Simulation summary

Formula	measured	Method	Remark	Result
gallium selenide (0001) [P63/mmc] on silver gallium sulfide (110)	-	r2SCAN+rVV10	-	interface separation energy 0.204 J m-2; shortest film–substrate distance 3.37 Å; interface dipole -0.0708 eV
AgMg(110) on an Al-terminated aluminum diboride (10−14) substrate	-	r2SCAN+rVV10	this method failed its lab check	work of interfacial separation per unit area 2.01 J m-2; work of adhesion (lesser of the work of separation and twice the metal surface energy) 2.01 J m-2
Fm-3m NaCl(110) on P-3m1 SnS2(0001)	-	r2SCAN+rVV10	-	interface separation energy 0.199 J m-2; shortest film–substrate distance 3.20 Å; interface dipole 0.0665 eV
Fm-3m Ag(111) on P42/mnm MnF2(101)	-	r2SCAN+rVV10	this method failed a lab check: work of separation	interface separation energy 0.618 J m-2
tellurium(10-10) on lead sesquioxide (10-1)	-	r2SCAN+rVV10	-	interface separation energy 0.86 J m-2; shortest film–substrate distance 1.85 Å; interface dipole -0.23 eV
cubic hafnium oxide (111) on CsS(011)	-	r2SCAN+rVV10	-	interface separation energy 0.264 J m-2; shortest film–substrate distance 3.16 Å; interface dipole 0.656 eV
nickel disilicide (111) on aluminum tantalate (010)	-	r2SCAN+rVV10	this method failed a lab check: work of separation	interface separation energy 0.95 J m-2
P63/mmc Sr(10-11) on Fm-3m CaO(100)	-	r2SCAN+rVV10	this method failed a lab check: work of separation	interface separation energy 0.435 J m-2
Pm-3m TmAu(100) on P21 HfZrO4(001) [ferroelectric hafnia (100)]	-	r2SCAN+rVV10	this method failed a lab check: work of separation	interface separation energy 3.15 J m-2
Fm-3m CoSi2(110) on I41/a SrZnF4(001)	-	r2SCAN+rVV10	this method failed a lab check: work of separation	interface separation energy 0.641 J m-2
CuZn(110) on a ditungsten boride (101) substrate	-	r2SCAN+rVV10	-	work of interfacial separation per unit area 3.84 J m-2; work of adhesion (lesser of the work of separation and twice the metal surface energy) 3.23 J m-2; contact angle θ 0 °; interface spacing 1.70 Å
titanium(III) oxide (11-20) on beryllium silicon nitride (100)	-	r2SCAN+rVV10	this method failed a lab check: work of separation	interface separation energy 2.67 J m-2
tantalum diarsenide (100) on strontium fluoride (111)	-	r2SCAN+rVV10	this method failed a lab check: work of separation	interface separation energy 0.658 J m-2
cobalt aluminide (110) on a niobium nitride (001) substrate	-	r2SCAN+rVV10	-	work of interfacial separation per unit area 2.55 J m-2; work of adhesion (lesser of the work of separation and twice the metal surface energy) 2.55 J m-2; contact angle θ 93 °; interface spacing 2.11 Å
bismuth(0001) on a diamond-structured carbon(110) substrate	Bi on C (graphite): work of adhesion 0.095 J/m² (liquid metal, contact angle)	r2SCAN+rVV10	this method failed its lab check	work of interfacial separation per unit area 1.86 J m-2; work of adhesion (lesser of the work of separation and twice the metal surface energy) 0.62 J m-2; contact angle θ 0 °
aluminum arsenide (110) on InGaP2(112) [zincblende (110)]	-	r2SCAN+rVV10	-	interface separation energy 1.94 J m-2; shortest film–substrate distance 2.36 Å; interface dipole -0.0190 eV
neodymium monosulfide (100) on silver gallium sulfide (101)	-	r2SCAN+rVV10	this method failed a lab check: work of separation	interface separation energy 1.24 J m-2
Pm-3m Cu3Au(111) on Pm-3m NbRh3(111)	-	r2SCAN+rVV10	-	interface separation energy 4.14 J m-2; shortest film–substrate distance 2.62 Å; contact potential difference (CPD) -0.24 eV
Cu3Sn(100) on PtSn2(111)	-	r2SCAN+rVV10	-	interface separation energy 1.16 J m-2; shortest film–substrate distance 2.57 Å; contact potential difference (CPD) 0.32 eV
antimony(0001) on a lanthanum phosphate (001) substrate	-	r2SCAN+rVV10	this method failed a lab check: a work of adhesion's change between two substrates	work of interfacial separation per unit area 0.31 J m-2; work of adhesion (lesser of the work of separation and twice the metal surface energy) 0.31 J m-2
bismuth scandate (010) on lanthanum indate (100)	-	r2SCAN+rVV10	-	interface separation energy 2.56 J m-2; shortest film–substrate distance 2.03 Å
aluminum antimonide (110) on indium niobate (110)	-	r2SCAN+rVV10	-	interface separation energy 1.06 J m-2; shortest film–substrate distance 1.74 Å; interface dipole 0.32 eV
Pd2Ge(10-10) on body-centered cubic tungsten(110)	-	r2SCAN+rVV10	-	interface separation energy 4.24 J m-2; shortest film–substrate distance 2.57 Å; contact potential difference (CPD) -0.315 eV
rubidium hexachloroplatinate (110) on aluminum phosphide (110)	-	r2SCAN+rVV10	-	interface separation energy 0.56 J m-2; shortest film–substrate distance 2.14 Å; interface dipole 0.74 eV
I4/mcm BaTe2(112) on F-43m GaAs(110)	-	r2SCAN+rVV10	-	interface separation energy 0.646 J m-2; shortest film–substrate distance 2.67 Å; interface dipole -0.910 eV
nickel(111) on a dititanium nitride (110) substrate	-	r2SCAN+rVV10	this method failed its lab check	work of interfacial separation per unit area 3.82 J m-2; work of adhesion (lesser of the work of separation and twice the metal surface energy) 3.82 J m-2; contact angle θ 57 °
R3m InSe(0001) on I4/mmm Ba2ZrO4(001)	-	r2SCAN+rVV10	-	interface separation energy 0.301 J m-2; shortest film–substrate distance 3.21 Å; interface dipole 0.683 eV
niobium-germanium(110) on rhombohedral lanthanum aluminate (11-20)	-	r2SCAN+rVV10	this method failed a lab check: work of separation	interface separation energy 2.22 J m-2
gold(111) on thallium indium diselenide (100), fit 3	-	r2SCAN+rVV10	this method failed a lab check: work of separation	interface separation energy 0.764 J m-2
gallium phosphide (110) on tungsten disulfide (0001)	-	r2SCAN+rVV10	-	interface separation energy 0.25 J m-2; shortest film–substrate distance 3.35 Å; interface dipole 0.00 eV
copper(110) on cubic cadmium selenide (110)	-	r2SCAN+rVV10	this method failed a lab check: work of separation	interface separation energy 1.45 J m-2
strontium orthovanadate (0001) on Bi2OS2(001)	-	r2SCAN+rVV10	-	interface separation energy 0.41 J m-2; shortest film–substrate distance 3.01 Å; interface dipole -1.04 eV